Computed values

| crystal | symmetry | method | remark | net magnetic moment [μB per formula unit] |
|---|---|---|---|---|
| Co3Al2Si | P4/mmm, No. 123 | LDA | - | 0.81 |
| CdInPS | Pmn21, No. 31 | r2SCAN | - | 0.00 |
| Mg4ReN4 | P-43m | r2SCAN | another spin order may be lower | 3.01 |
| Eu3GeSi | Cmmm, No. 65 | PBE+U | another spin order may be lower | 22.25 |
| AgCu2SnF8 | C2/m, No. 12 | r2SCAN | - | 1.00 |
| PrRu4B4 | P42/n, No. 86 | LDA | 4f moments left out | 0.00 |
| CoWO3(BO3) | P-1, No. 2 | r2SCAN+U | - | 0.00 |
| Hf5Bi4 | I4/m | r2SCAN+rVV10 | - | 1.93 |
| HfTiVN3 | C2/c, No. 15 | LAK | another spin order may be lower | 1.73 |
| Mn3Pd3AsP2 | P-6, No. 174 | MS2 | another spin order may be lower | 11.15 |
| W5Ge3 | P4mm | r2SCAN | - | 0.00 |
| defect chalcopyrite ZnAl2Se4 | - | r2SCAN | - | 0.00 |